Calculated properties

According to PET-OMat-S+D3(BJ) (machine-learned potential), MgZnO2 (space group P-6m2) has a cell volume (4 atoms) of 45.29 Å³.
At the AM05 level, B2 TiRu (space group Pm-3m) shows a cell volume of 28.20 Å³ and a number of atoms in the cell of 2.
According to r²SCAN, K4SnO4 (potassium orthostannate) (space group P-1) has a cell volume of 360.4 Å³, a number of atoms in the cell of 18 and a volume per atom of 20.02 Å³.
At the r²SCAN level, BeAl2TiO6 (space group P-1) shows a cell volume (20 atoms) of 176.4 Å³.
According to r²SCAN, Cs2PbHfSe4 (space group P2/m) has a cell volume (Z = 1) of 258.9 Å³ and a volume per atom of 32.36 Å³.
At the r²SCAN level, Ba2Cu3As4 (space group Ibam) shows a cell volume of 799.6 Å³ and a number of atoms in the cell of 36.
According to r²SCAN+rVV10, Cs3OCl (space group Pnma) has a cell volume (Z = 4) of 665.0 Å³ and a volume per atom of 33.25 Å³.
At the r²SCAN level, Rb2PoI6 (space group I4/m) shows a cell volume (18 atoms) of 830.1 Å³.
At the optB88-vdW level, Pb4ZnS2Se3 (space group R-3m) shows a cell volume (hexagonal axes, 30 atoms) of 822.0 Å³.
According to GGA-PBEsol, 4H-zinc monoselenide (space group P6_3mc) has a cell volume (Z = 4) of 179.3 Å³.
According to GGA-PBEsol, Sr2GaTe4 (space group P2_1/m) has a cell volume (Z = 2) of 451.7 Å³ and a volume per atom of 32.26 Å³.
At the r²SCAN level, Ba3ZrNb2O9 (space group P4/mmm) shows a cell volume of 212.1 Å³, a number of formula units Z of 1 and a volume per atom of 14.14 Å³.